## ZnSe
DFT-HSE06 results
bulk modulus in HSE06: 62 GPa
shear modulus in HSE06: 29 GPa
Young's modulus in HSE06: 76 GPa
expt.: bulk modulus 62.4 GPa (zincblende), shear modulus 29.1 GPa, Young's modulus 67.2 GPa (cubic)

## ZnAlAsS in R3m, no. 160
DFT-HSE06 results
bulk modulus in HSE06: 73 GPa
shear modulus in HSE06: 39 GPa
Young's modulus in HSE06: 99.7 GPa

## monoclinic double perovskite Sr₂CaMoO₆
DFT-HSE06 results
bulk modulus in HSE06: 124 GPa
shear modulus in HSE06: 64 GPa
Young's modulus in HSE06: 163 GPa